Computed values

When Au2Ge2La (I4/mmm, no. 139) is calculated with DFT (LDA), the longitudinal speed of sound is 3.84 km/s, the transverse speed of sound is 1.90 km/s and the Debye temperature is 233 K.
We ran OFR2 on orthorhombic Sb2Se3 (Pnma) and found that its longitudinal speed of sound is 2.74 km/s, its transverse speed of sound is 1.46 km/s and its Debye temperature is 155 K. Measurements on Sb2Se3 (Pnma) find a Debye temperature of 240 K (orthorhombic).
When Pt (Fm-3m, no. 225) is calculated with LAK, the longitudinal speed of sound is 3.89 km/s, the transverse speed of sound is 1.89 km/s and the Debye temperature is 250 K. Experiment gives Pt (Fm-3m) a longitudinal speed of sound of 4.08 km/s (ultrasonic), a transverse speed of sound of 1730 m/s, or 1.73 km/s (293 K) and a Debye temperature of 230 K (fcc).